DFT results

1. La3O4Br (P4/mmm, No. 123), cell parameters taken from Ac3O4Br: DFT-r2SCAN lowest optical phonon at the zone centre (negative if imaginary) -36.12 cm⁻¹, mean electronic relative permittivity 3.854, long-wavelength refractive index (mean over directions) 1.963, birefringence (extraordinary less ordinary index) -0.177
2. Ag3CuCl4 (I-42m), +3.6% biaxial strain in the (100) plane, other dimensions held: MACE-MPA-0 (machine-learned potential) lowest optical phonon at the zone centre (negative if imaginary) 35.70 cm⁻¹
3. InGa3PSb2As (Pmm2, No. 25), -3% strain applied along the [001] axis: DFT (LDA) lowest optical phonon at the zone centre (negative if imaginary) 53.69 cm⁻¹
4. TiNbTa4 (F-43m, No. 216), cell parameters taken from TiNbCr4: DFT-HSE06 lowest optical phonon at the zone centre (negative if imaginary) 66.01 cm⁻¹
5. AlB2 (P6/mmm, No. 191): DFT-r2SCAN lowest optical phonon at the zone centre (negative if imaginary) 303.7 cm⁻¹
6. HfO2 (P42/nmc): DFT-PBEsol lowest optical phonon at the zone centre (negative if imaginary) 101.7 cm⁻¹, mean lattice thermal conductivity at 300 K 5.017 W/(m K), lattice thermal conductivity across the c axis at 300 K 5.424 W/(m K), lattice thermal conductivity along the c axis at 300 K 4.203 W/(m K), mean lattice thermal conductivity at 300 K with a single isotope of each element 5.022 W/(m K) [experiment: HfO2 (phase not stated): thermal conductivity 1.1 W/(m K) (298 K), thermal conductivity 1.73 W/(m K) (ceramic, density 9.0 g/cm3)]
7. Heusler Co2MnGa (Fm-3m), +4.5% uniaxial strain along [111], other dimensions held: DFT-r2SCAN lowest optical phonon at the zone centre (negative if imaginary) 177.6 cm⁻¹
8. LaCoP (I41md), on the lattice of LaRhP: DFT-PBEsol lowest optical phonon at the zone centre (negative if imaginary) 73.63 cm⁻¹
9. RhAsTe (Pca21, No. 29): PET-MAD-S 1.6 (machine-learned potential) lowest optical phonon at the zone centre (negative if imaginary) 103.4 cm⁻¹, mean lattice thermal conductivity at 300 K 17.71 W/(m K), mean lattice thermal conductivity at 300 K with a single isotope of each element 18.37 W/(m K)
10. SrWF6 (P312): PBEsol+U lowest optical phonon at the zone centre (negative if imaginary) 53.26 cm⁻¹
11. pyrophyllite dehydroxylate (Al2Si4O11), +0.75% strain applied along the [010] axis: rVV10 lowest optical phonon at the zone centre (negative if imaginary) 79.64 cm⁻¹
12. Cs2KNaOI2 (Immm, No. 71), (001)-plane biaxial strain: -1.2%: DFT-PBEsol lowest optical phonon at the zone centre (negative if imaginary) 25.13 cm⁻¹, mean electronic relative permittivity 3.321, long-wavelength refractive index (mean over directions) 1.822